| Crystal | Space group | Theory | Remark | Result |
|---|---|---|---|---|
| CdAlSbSe | R3m, #160 | PBEsol | - | unit cell volume (hexagonal axes, Z = 3) 343.4 Å³ |
| In2Al2PSbAs2 | C2, #5 | PBE | - | unit cell volume 432.8 Å³; number of formula units Z 2; volume per atom 27.05 Å³ |
| LaNi2B2C | I4/mmm, #139 | r2SCAN | - | unit cell volume (Z = 2) 139.5 Å³ |
| Li4Ru5Ge3 | P3m1 | r2SCAN | - | unit cell volume 153.1 Å³; number of formula units Z 1 |
| Ba16HfTi7Se32 | Cm, #8 | HSEsol | - | unit cell volume 3437 Å³; number of formula units Z 2 |
| TiB2 | I41/amd | r2SCAN | - | unit cell volume (Z = 4) 101.4 Å³ |
| MnGe3S2Te2 | R-3m | r2SCAN | - | unit cell volume (hexagonal axes, 24 atoms) 539.7 Å³; volume per atom 22.49 Å³ |
| Y2Co2SnC | Immm, #71 | r2SCAN | - | unit cell volume (Z = 2) 217.3 Å³ |
| ScInO3 | R3c | MACE-MPA-0 (machine-learned potential) | - | unit cell volume (hexagonal axes, 30 atoms) 378.7 Å³; volume per atom 12.62 Å³ |
| VRuPt2 | P4/mmm, #123 | r2SCAN | - | unit cell volume 56.92 Å³; number of atoms in the cell 4 |
| InSe | C2/m, #12 | r2SCAN+D3(BJ) | doubtful: it relaxed to a cell whose proportions differ from the given one's by over 8% | unit cell volume 214.7 Å³; number of atoms in the cell 8 |
| D019 TiCo3 | P63/mmc | MACE-MPA-0 (machine-learned potential) | - | unit cell volume 94.08 Å³; number of atoms in the cell 8 |